Computed values

r²SCAN+rVV10 predicts that Te$_{2}$Se$_{2}$O$_{3}$ [C2] has a formation energy from the elements of -0.6 eV/atom. r²SCAN+rVV10 predicts that C$_{25}$H$_{20}$N$_{2}$O$_{8}$ [P1] has a formation energy from the elements of -0.2 eV/atom.